{"compound": "Ba2P2TeO9", "space_group": "P-1", "method": "DFT-r2SCAN", "electron Frohlich coupling": 6.32, "hole Frohlich coupling": 9.25, "mean longitudinal polar phonon [meV]": 48}
{"compound": "Ag5Sc4La", "space_group": "P4/mmm", "method": "DFT-r2SCAN", "nearest neighbours (Sc–Ag) [Å]": 2.90, "nearest neighbours (La–Ag) [Å]": 3.33}